First-principles data

Na<sub>4</sub>Co<sub>7</sub>O<sub>14</sub> (No. 174) / r2SCAN+U / VB1–VB2 splitting in the spin channel of the VBM: 0.02 eV